Calculated properties

## Ba2Pd3In6 [P-62m]
r2SCAN results
elastic constant (C11): 87.5 GPa
elastic constant (C12): 48.5 GPa
elastic constant (C13): 37.4 GPa
elastic constant (C33): 80.8 GPa
elastic constant (C44): 15.5 GPa

## Ba2AgAu [Pmc21]
r2SCAN results
elastic constant (C44): 13.3 GPa
elastic constant (C55): 14.5 GPa
elastic constant (C66): 16.4 GPa

## C3H4LiN7O [P-1]
r2SCAN+rVV10 results
elastic constant (C11): 36.0 GPa
elastic constant (C12): 14.9 GPa
elastic constant (C13): 12.7 GPa
elastic constant (C22): 45.9 GPa
elastic constant (C23): 40.6 GPa
elastic constant (C33): 159 GPa

## Ba(BrO3)2·H2O [C2/c]
r2SCAN results
elastic constant (C46): -0.8 GPa

## BiSc2TeO8 [Cmmm]
r2SCAN results
elastic constant (C11): 392 GPa
elastic constant (C12): 16.3 GPa
elastic constant (C13): 132 GPa
elastic constant (C22): 308 GPa
elastic constant (C23): 118 GPa
elastic constant (C33): 341 GPa

## NiRuSi [Pnma]
r2SCAN results
elastic constant (C11): 356 GPa
elastic constant (C12): 198 GPa
elastic constant (C13): 208 GPa
elastic constant (C22): 405 GPa
elastic constant (C23): 188 GPa
elastic constant (C33): 382 GPa

## BaCaZn2Sn2 [P-3m1]
r2SCAN results
elastic constant (C11): 112 GPa
elastic constant (C12): 24.4 GPa
elastic constant (C13): 24.0 GPa
elastic constant (C33): 43.2 GPa
elastic constant (C44): 31.9 GPa
elastic constant (C14): 7.5 GPa

## K3AsS3 [P213]
r2SCAN+rVV10 results
elastic constant (C11): 33.7 GPa
elastic constant (C12): 12.9 GPa
elastic constant (C44): 10.0 GPa

## LaNiPN [P4/nmm]
r2SCAN results
elastic constant (C11): 257 GPa
elastic constant (C12): 97.8 GPa
elastic constant (C13): 99.5 GPa
elastic constant (C33): 322 GPa
elastic constant (C44): 92.8 GPa
elastic constant (C66): 77.1 GPa

## AcRhTeO6 [P312]
r2SCAN results
elastic constant (C11): 235 GPa
elastic constant (C12): 137 GPa
elastic constant (C13): 98.2 GPa
elastic constant (C33): 176 GPa
elastic constant (C44): 58.5 GPa
elastic constant (C15): 21.6 GPa

## Ti3GeO8 [C222]
r2SCAN results
elastic constant (C44): 56.4 GPa
elastic constant (C55): 112 GPa
elastic constant (C66): 57.4 GPa

## C16H10BrNO2 [P-1]
r2SCAN+rVV10 results
elastic constant (C11): 16.4 GPa
elastic constant (C12): 10.4 GPa
elastic constant (C13): 4.4 GPa
elastic constant (C22): 34.7 GPa
elastic constant (C23): 4.2 GPa
elastic constant (C33): 19.2 GPa